DFT results

When natrite (Na2CO3) is calculated with r²SCAN, the unit cell volume is 269.5 Å³, the number of atoms in the cell is 24 and the volume per atom is 11.23 Å³.

When Na5Ce3Se8 (R-3m) is calculated with r²SCAN+rVV10, the unit cell volume (hexagonal axes, Z = 3) is 1256 Å³.

We ran PBEsol on Bi2FeAlO6 (R3) and found that its unit cell volume (hexagonal axes) is 351.8 Å³, its number of formula units Z is 3 and its volume per atom is 11.73 Å³.

We ran PBEsol on Li8SiGeO8 (Amm2) and found that its unit cell volume is 334.1 Å³ and its number of formula units Z is 2.

We ran PBE on Ti2ZrMoSi4 (Pm) and found that its unit cell volume (Z = 1) is 123.2 Å³.

When antifluorite Mg2Ge (Fm-3m) is calculated with PBE, the unit cell volume (12 atoms) is 265.3 Å³.

We ran r²SCAN on ZrGe2 (Fddd) and found that its unit cell volume (Z = 8) is 434.2 Å³.

When NiSn (P63/mmc) is calculated with PET-MAD-S 1.6 (machine-learned potential), the unit cell volume (4 atoms) is 67.84 Å³.

When Pb2TiSiO6 (P4/mmm) is calculated with PBEsol, the unit cell volume (Z = 1) is 111.7 Å³.

We ran r²SCAN0 on SiO2 (Ama2) and found that its unit cell volume (Z = 8) is 362.9 Å³ and its volume per atom is 15.12 Å³.

When Mn2NiPd (I4/mmm) is calculated with r²SCAN, the unit cell volume is 106.7 Å³ and the number of atoms in the cell is 8.

We ran PET-OMAD-S (machine-learned potential) on Ba2CaSeO6 (Fm-3m) and found that its unit cell volume (40 atoms) is 545.0 Å³.

When MnTl12 (Im-3) is calculated with r²SCAN+rVV10, the unit cell volume (26 atoms) is 733.3 Å³ and the volume per atom is 28.20 Å³.

We ran revTPSS on Ag2HgGe (F-43m) and found that its unit cell volume is 296.0 Å³, its number of formula units Z is 4 and its volume per atom is 18.50 Å³.

We ran HSE06 on Ni (Pm-3n) (remark: doubtful) and found that its unit cell volume is 92.23 Å³ and its number of atoms in the cell is 8.

When Pt3Ni2Al (Cmmm) is calculated with SevenNet-0 (machine-learned potential), the unit cell volume is 332.2 Å³ and the number of atoms in the cell is 24.

We ran r²SCAN+rVV10 on BaSrMgSbP (Cmc21) and found that its unit cell volume (20 atoms) is 639.6 Å³.

When Pb2MgSSe2 (I4mm) is calculated with r²SCAN, the unit cell volume is 311.8 Å³ and the number of formula units Z is 2.

When NiPt6Ga2 (C2/m) is calculated with r²SCAN, the unit cell volume (Z = 2) is 263.5 Å³ and the volume per atom is 14.64 Å³.

When Zn3CdSe4 (P-43m) is calculated with PBE, the unit cell volume is 199.7 Å³, the number of formula units Z is 1 and the volume per atom is 24.97 Å³.

We ran MACE-MPA-0 (machine-learned potential) on Pb2SnS2Se (I4mm) and found that its unit cell volume is 331.1 Å³, its number of atoms in the cell is 12 and its volume per atom is 27.60 Å³.

When AgMoO2F4 (P-1) is calculated with r²SCAN+U, the unit cell volume is 234.1 Å³ and the number of atoms in the cell is 16.

When Y2MgZn16 (R3m) is calculated with r²SCAN, the unit cell volume (hexagonal axes) is 896.6 Å³ and the number of atoms in the cell is 57.

When Sr2Ru4Si3Ge (Amm2) is calculated with HISS, the unit cell volume is 368.1 Å³, the number of formula units Z is 2 and the volume per atom is 18.41 Å³.